Simulation summary

r²SCAN + spin-orbit coupling predicts that Sr3CoInO6 in No. 167 has a r²SCAN energy gap with spin-orbit interaction of 2.36 eV.
perturbation theory (r²SCAN) predicts that Bi3SbS6 in R-3m (temperature: 900, bands: hse06, carriers: holes, doping: 19) has an ε_∞ used in AMSET of 12.5.
HSE06 + spin-orbit coupling gives Sn2S3 in No. 11 a Seebeck coefficient α at 900 K without doping of -125 μV K⁻¹.
r²SCAN+rVV10 gives Ga4BiAs3 in No. 215 an ε_1 at 633 nm of 15 and a dielectric loss factor ε″ at 633 nm wavelength of 10.
r²SCAN gives Ta3Pt5 in No. 123 a mean Bader charge on tantalum atoms of 1.72 e and a mean Bader charge on platinum atoms of -1.03 e.
HSE predicts that antisite Ga on the Ag sublattice (Ga_Ag) in Ag2Ga2SeS3 in No. 5 (remark: further charges may be stable) has a (+2/0) charge transition level above the VBM of 1.32 eV and a (+2/0) charge transition level below the CBM of 0.71 eV.
HSE gives rutile OsO2 a calculated electronic band gap of 0.4 eV.
r²SCAN+rVV10 with HSE06 band edges gives S substituting for Se (S_Se) in InSe3 in No. 1 (1a position (0.56, 0.9, 0.86), optimal growth conditions for forming this defect) (remark: further charges may be stable) a defect formation energy at the valence band maximum (q = +1) of 0.06 eV and a defect formation energy at the valence band maximum (q = 0) of 0.13 eV.
r²SCAN+rVV10 predicts that Sr2TiO4(001) with an Ag(100) overlayer has a closest atomic contact across the interface of 2.58 angstrom and a dipole-induced potential shift at the interface of 1.88 eV.
r²SCAN predicts that ordered Mg0.4Zn0.6 in No. 64 has a principal EFG component V_zz at the Mg site of -0.53 ×10²¹ V/m², an asymmetry parameter of the electric field gradient at Mg of 0.98, a Mg quadrupolar coupling constant C_Q (absolute value) of 2.56 MHz and a highest Mg NQR frequency of 0.679 MHz.
HSE06 + spin-orbit coupling gives p-type transport in alpha-MgCl2 in No. 166 a largest ratio of power factor to scattering time at room temperature of 10 ×10¹⁰ W/(m K² s), a largest ratio of power factor to scattering time at 600 K of 27 ×10¹⁰ W/(m K² s) and a largest ratio of power factor to scattering time at 900 K of 48 ×10¹⁰ W/(m K² s).
r²SCAN+rVV10 predicts that Sr2La4Sb3N2 in No. 139 has a mean atoms-in-molecules (AIM) basin volume for Sr of 21.6 Å³, a mean atoms-in-molecules (AIM) basin volume for La of 22.9 Å³, a mean atoms-in-molecules (AIM) basin volume for Sb of 51.0 Å³ and a mean atoms-in-molecules (AIM) basin volume for N of 18.6 Å³.
r²SCAN predicts that LaAuGa in P-6m2 has a shortest Au–Ga distance of 2.69 angstrom, a shortest La–Ga distance of 3.17 angstrom and a shortest La–Au distance of 3.26 angstrom.
r²SCAN gives amorphous Si67Ba33 oxide (remark: a learned potential made the glass) a static dielectric constant ε_0 of 8.477.
r²SCAN predicts that Na2YF6 in No. 189 has a formation enthalpy of -3.3 eV atom⁻¹.
r²SCAN+rVV10 with HSE06 band edges gives Fd-3m ZnFe2O4(100) on Fm-3m CrN(100) a band offset VBM(film) − VBM(substrate) of -1.03 eV and a band offset CBM(film) − CBM(substrate) of 0.244 eV.
vdW-DF2 predicts that Hf2SnSSe5 in No. 8 (+3% axial strain in the [010] direction) has a minimum optical phonon frequency ω_min at the Γ point (imaginary modes negative) of 33.46 cm^-1.
r²SCAN + spin-orbit coupling predicts that C10H7Cu3I2N2S in No. 12 has an energy separation of the spin-split valence bands of 0.00 meV, a k-linear spin-splitting coefficient of the valence band of 0.00 eV Å, a spin-orbit-induced spin splitting in the conduction band of 0.00 meV and a spin-splitting parameter α of the conduction band of 0.00 eV Å.
r²SCAN gives Y5O4(TeO3)2Br3 in No. 12 an energy above hull (E_hull) of 0.0 meV per atom, a cohesive energy of the solid of 5.70 eV atom⁻¹, a density of 5.24 g/cc and a formation energy per atom including spin-orbit coupling of -2.816 eV atom⁻¹.
r²SCAN predicts that CsHgIrF6 in No. 149 has a mean atoms-in-molecules (AIM) basin volume for Cs of 37.5 Å³, a mean atoms-in-molecules (AIM) basin volume for Hg of 21.5 Å³, a mean atoms-in-molecules (AIM) basin volume for Ir of 14.1 Å³ and a mean atoms-in-molecules (AIM) basin volume for F of 15.8 Å³.
GGA-PBEsol predicts that Y3Sc2Ga2N7 in No. 166 (remark: doubtful) has a static k value of 62.
r²SCAN+U gives cryolite-type Na3CrF6 a net magnetic moment μ of 0.3 Bohr magnetons per atom.
r²SCAN gives the B–Be complex (B_N–Be_B) in hexagonal BN an E_b for (B_N-Be_B)⁰ from B_N⁰ + Be_B⁰ (energy released on pairing) of 2.11 eV, an E_b for (B_N-Be_B)⁻¹ from B_N⁰ + Be_B⁻¹ (energy released on pairing) of 0.13 eV and an E_b for (B_N-Be_B)⁻² from B_N⁻¹ + Be_B⁻¹ (energy released on pairing) of -0.92 eV.
r²SCAN predicts that Yb4Ge3O9F6 in No. 63 has a net magnetization of 0.17 T.
r²SCAN+rVV10 gives ordered In0.75Al0.25Sb in No. 215 a density of 5.37 g/cc, an energy above the convex hull of competing phases of 6 meV per atom and a cohesive energy of the solid of 3.06 eV atom⁻¹.
r²SCAN+rVV10 predicts that the 57Fe Mössbauer spectrum of C14H9Fe2O7PS2 in P-1 has an average Mössbauer isomer shift with respect to α-iron of -0.19 mm/s.
PBE0 predicts that the Si–O complex (Si_Hf–O_i) in HfO2 in No. 29 has an E_b for (Si_Hf-O_i)⁺¹ from Si_Hf⁺¹ + O_i⁰ (energy released on pairing) of 1.19 eV, an E_b for (Si_Hf-O_i)⁰ from Si_Hf⁰ + O_i⁰ (energy released on pairing) of 0.96 eV and an E_b for (Si_Hf-O_i)⁻² from Si_Hf⁰ + O_i⁻² (energy released on pairing) of 1.05 eV.
r²SCAN gives Zr3Au4Al2 in No. 12 an elastic modulus c44 of 57.2 GPa, an elastic modulus c55 of 57.4 GPa, an elastic modulus c66 of 70.2 GPa, an elastic modulus c15 of -28.9 GPa, an elastic modulus c25 of -4.5 GPa and an elastic modulus c35 of -26.2 GPa.
GGA-PBEsol predicts that hexagonal HfRuP (remark: doubtful) has a phonon-limited basal-plane resistivity at room temperature of 399.1 μΩ cm, a phonon contribution to the c-axis resistivity at room temperature of 73.29 μΩ cm, a λ_e-ph of 1.381 and a conduction-electron mean free path at room temperature of 1.105 nm.
r²SCAN gives Li2In2SiS6 in No. 9 a fixed-lattice dE_VBM/dT at room temperature of 0.46 meV/K, a shift of the valence band top due to zero-point vibrations in a fixed cell of 114 meV and a fixed-lattice ΔE_VBM(300 K) of 207 meV.
r²SCAN+rVV10 with HSE06 band edges predicts that C vacancy in C17H16N2 in P-1 (site 2i at 0.15 0.85 0.67) has a (0/-1) charge transition level above the VBM of 3.25 eV and a (0/-1) charge transition level below the CBM of 0.33 eV.
r²SCAN gives PrHo3S6 in No. 11 a square root of the a-axis mean-square displacement of S at 298 K of 0.086 angstrom, a r.m.s. amplitude of vibration of sulfur parallel to the b axis at 298 K of 0.086 angstrom and an rms thermal displacement of S atoms parallel to c at 298 K of 0.085 angstrom.